DFT results

r2SCAN+SOC predicts that CB electrons in beta-sodium metaaluminate has a highest power factor over relaxation time (300 K) of 2.8 ×10¹⁰ W/(m K² s), a highest power factor over relaxation time (600 K) of 7.7 ×10¹⁰ W/(m K² s) and a highest power factor over relaxation time (900 K) of 14 ×10¹⁰ W/(m K² s). r2SCAN+SOC predicts that holes in CaTiN2 in Pmmn (remark: The undoped crystal's own electrons and holes change the coefficient by 10 μV/K or more up to 10¹⁸ per cm³ at 900 K, and the second set's often at heavier doping and lower temperature too. Those values hang on the gap, and on giving electrons and holes the same relaxation time. r2SCAN usually makes a gap too narrow. HSE06 gives these bands a gap of 1.84 eV) has a highest power factor over relaxation time (300 K) of 9.4 ×10¹⁰ W/(m K² s), a highest power factor over relaxation time (600 K) of 27 ×10¹⁰ W/(m K² s) and a highest power factor over relaxation time (900 K) of 57 ×10¹⁰ W/(m K² s). HSE06+SOC gives valence-band holes in hexagonal lanthanum(III) hydroxide a highest power factor over relaxation time (300 K) of 4.8 ×10¹⁰ W/(m K² s), a highest power factor over relaxation time (600 K) of 13 ×10¹⁰ W/(m K² s) and a highest power factor over relaxation time (900 K) of 21 ×10¹⁰ W/(m K² s). r2SCAN+SOC predicts that valence-band holes in orthorhombic palladium disulfide (remark: The undoped crystal's own electrons and holes change the coefficient by 10 μV/K or more up to 10¹⁹ per cm³ at 300 K, up to 10²⁰ at 600 K and up to 10²⁰ at 900 K, and the second set's often at heavier doping and lower temperature too. Those values, of which some even have their sign reversed, hang on the gap, and on giving electrons and holes the same relaxation time. r2SCAN usually makes a gap too narrow. HSE06 gives these bands a gap of 0.86 eV) has a highest power factor over relaxation time (300 K) of 5.6 ×10¹⁰ W/(m K² s), a highest power factor over relaxation time (600 K) of 13 ×10¹⁰ W/(m K² s) and a highest power factor over relaxation time (900 K) of 21 ×10¹⁰ W/(m K² s). HSE06+SOC gives valence-band holes in CaFe2O4-type BaLa2O4 a highest power factor over relaxation time (600 K) of 12 ×10¹⁰ W/(m K² s) and a highest power factor over relaxation time (900 K) of 13 ×10¹⁰ W/(m K² s). r2SCAN+SOC gives CB electrons in monoclinic LaNbO6Sr2 in P21/c a highest power factor over relaxation time (300 K) of 17 ×10¹⁰ W/(m K² s), a highest power factor over relaxation time (600 K) of 38 ×10¹⁰ W/(m K² s) and a highest power factor over relaxation time (900 K) of 50 ×10¹⁰ W/(m K² s). HSE06+SOC predicts that valence-band holes in orthorhombic SiO2 (silicon dioxide) in C2221 has a highest power factor over relaxation time (300 K) of 13 ×10¹⁰ W/(m K² s), a highest power factor over relaxation time (600 K) of 27 ×10¹⁰ W/(m K² s) and a highest power factor over relaxation time (900 K) of 34 ×10¹⁰ W/(m K² s). r2SCAN+SOC gives valence-band holes in tetragonal Ag2CdSnTe4 in I-42m (remark: The undoped crystal's own electrons and holes change the coefficient by 10 μV/K or more up to 10¹⁹ per cm³ at 300 K, up to 10¹⁹ at 600 K and up to 10²⁰ at 900 K, and the second set's often at heavier doping and lower temperature too. Those values, of which some even have their sign reversed, hang on the gap, and on giving electrons and holes the same relaxation time. r2SCAN usually makes a gap too narrow. HSE06 gives these bands a gap of 0.38 eV) a highest power factor over relaxation time (300 K) of 4.6 ×10¹⁰ W/(m K² s), a highest power factor over relaxation time (600 K) of 18 ×10¹⁰ W/(m K² s) and a highest power factor over relaxation time (900 K) of 36 ×10¹⁰ W/(m K² s). r2SCAN+SOC gives valence-band holes in tetragonal Ni4Sb4TiZr2 in I-42m (remark: The undoped crystal's own electrons and holes change the coefficient by 10 μV/K or more up to 10¹⁸ per cm³ at 600 K and up to 10¹⁹ at 900 K, and the second set's often at heavier doping and lower temperature too. Those values, of which some even have their sign reversed, hang on the gap, and on giving electrons and holes the same relaxation time. HSE06 gives these bands a gap of 0.69 eV) a highest power factor over relaxation time (with a coefficient of at least 100 microvolt per K, 300 K) of 9.2 ×10¹⁰ W/(m K² s). r2SCAN+SOC predicts that CB electrons in rhombohedral IrO6Y3 in R-3 (remark: The electrons are so heavy that they may hop rather than move in bands, which the calculation assumes) has a highest power factor over relaxation time (300 K) of 12 ×10¹⁰ W/(m K² s), a highest power factor over relaxation time (600 K) of 12 ×10¹⁰ W/(m K² s) and a highest power factor over relaxation time (900 K) of 11 ×10¹⁰ W/(m K² s). HSE06+SOC predicts that electrons in CsAgCl2 in Cmcm has a highest power factor over relaxation time (300 K) of 2.6 ×10¹⁰ W/(m K² s), a highest power factor over relaxation time (600 K) of 7.0 ×10¹⁰ W/(m K² s) and a highest power factor over relaxation time (900 K) of 12 ×10¹⁰ W/(m K² s). r2SCAN+SOC gives CB electrons in monoclinic InLa2O6Y in P21/c a highest power factor over relaxation time (300 K) of 3.0 ×10¹⁰ W/(m K² s), a highest power factor over relaxation time (600 K) of 7.1 ×10¹⁰ W/(m K² s) and a highest power factor over relaxation time (900 K) of 9.8 ×10¹⁰ W/(m K² s). HSE06+SOC gives electrons in Bi3O4F in R-3m a highest power factor over relaxation time (300 K) of 33 ×10¹⁰ W/(m K² s), a highest power factor over relaxation time (600 K) of 63 ×10¹⁰ W/(m K² s) and a highest power factor over relaxation time (900 K) of 80 ×10¹⁰ W/(m K² s). r2SCAN+SOC predicts that CB electrons in monoclinic GaLiO8W2 in P2/c (remark: The electrons are so heavy that they may hop rather than move in bands, which the calculation assumes) has a highest power factor over relaxation time (300 K) of 8.2 ×10¹⁰ W/(m K² s), a highest power factor over relaxation time (600 K) of 9.9 ×10¹⁰ W/(m K² s) and a highest power factor over relaxation time (900 K) of 9.8 ×10¹⁰ W/(m K² s). r2SCAN+SOC gives CB electrons in trigonal Tb2O2S (terbium oxysulfide) in P-3m1 a highest power factor over relaxation time (300 K) of 6.6 ×10¹⁰ W/(m K² s), a highest power factor over relaxation time (600 K) of 18 ×10¹⁰ W/(m K² s) and a highest power factor over relaxation time (900 K) of 35 ×10¹⁰ W/(m K² s). HSE06+SOC gives valence-band holes in monoclinic AsIn3P2 in Cc a highest power factor over relaxation time (with a coefficient of at least 100 microvolt per K, 300 K) of 8.2 ×10¹⁰ W/(m K² s) and a highest power factor over relaxation time (with a coefficient of at least 100 microvolt per K, 600 K) of 34 ×10¹⁰ W/(m K² s). r2SCAN+SOC gives valence-band holes in orthorhombic Sr2GeO4 (strontium orthogermanate) in Fddd a highest power factor over relaxation time (300 K) of 17 ×10¹⁰ W/(m K² s), a highest power factor over relaxation time (600 K) of 20 ×10¹⁰ W/(m K² s) and a highest power factor over relaxation time (900 K) of 21 ×10¹⁰ W/(m K² s). r2SCAN+SOC gives holes in Y2SnTe4 in C2/m (remark: The undoped crystal's own electrons and holes change the coefficient by 10 μV/K or more up to 10¹⁸ per cm³ at 600 K and up to 10¹⁹ at 900 K, and the second set's often at heavier doping and lower temperature too. Those values, of which some even have their sign reversed, hang on the gap, and on giving electrons and holes the same relaxation time. r2SCAN usually makes a gap too narrow. HSE06 gives these bands a gap of 0.77 eV) a highest power factor over relaxation time (with a coefficient of at least 100 microvolt per K, 300 K) of 4.0 ×10¹⁰ W/(m K² s). hybrid DFT (HSE06) gives electrons in LiErO2 in P21/c a highest power factor over relaxation time (300 K) of 2.8 ×10¹⁰ W/(m K² s), a highest power factor over relaxation time (600 K) of 7.8 ×10¹⁰ W/(m K² s) and a highest power factor over relaxation time (900 K) of 14 ×10¹⁰ W/(m K² s). r2SCAN+SOC predicts that valence-band holes in monoclinic LiAs (lithium monoarsenide) in P21/c (remark: The undoped crystal's own electrons and holes change the coefficient by 10 μV/K or more up to 10¹⁹ per cm³ at 900 K, and the second set's often at heavier doping and lower temperature too. Those values hang on the gap, and on giving electrons and holes the same relaxation time. r2SCAN usually makes a gap too narrow. HSE06 gives these bands a gap of 0.98 eV) has a highest power factor over relaxation time (300 K) of 8.9 ×10¹⁰ W/(m K² s), a highest power factor over relaxation time (600 K) of 22 ×10¹⁰ W/(m K² s) and a highest power factor over relaxation time (900 K) of 37 ×10¹⁰ W/(m K² s). r2SCAN+SOC predicts that electrons in ZrSnTe in P4/nmm (remark: The undoped crystal's own electrons and holes change the coefficient by 10 μV/K or more up to 10²¹ per cm³ at 300 K, up to 10²¹ at 600 K and up to 10²¹ at 900 K, and the second set's often at heavier doping and lower temperature too. Those values, of which some even have their sign reversed, hang on the overlap, and on giving electrons and holes the same relaxation time. r2SCAN can close a real gap. HSE06 gives these bands no gap) has a highest power factor over relaxation time (300 K) of 24 ×10¹⁰ W/(m K² s). r2SCAN+SOC gives valence-band holes in triclinic H7K2O9P3 in P-1 (remark: The holes are so heavy that they may hop rather than move in bands, which the calculation assumes) a highest power factor over relaxation time (300 K) of 5.1 ×10¹⁰ W/(m K² s), a highest power factor over relaxation time (600 K) of 4.4 ×10¹⁰ W/(m K² s) and a highest power factor over relaxation time (900 K) of 3.8 ×10¹⁰ W/(m K² s). r2SCAN+SOC gives valence-band holes in monoclinic aluminium niobate a highest power factor over relaxation time (300 K) of 15 ×10¹⁰ W/(m K² s), a highest power factor over relaxation time (600 K) of 25 ×10¹⁰ W/(m K² s) and a highest power factor over relaxation time (900 K) of 29 ×10¹⁰ W/(m K² s). HSE06+SOC gives CB electrons in rhombohedral MgO6PdSr3 in R-3c (remark: The electrons are so heavy that they may hop rather than move in bands, which the calculation assumes) a highest power factor over relaxation time (300 K) of 21 ×10¹⁰ W/(m K² s), a highest power factor over relaxation time (600 K) of 25 ×10¹⁰ W/(m K² s) and a highest power factor over relaxation time (900 K) of 24 ×10¹⁰ W/(m K² s).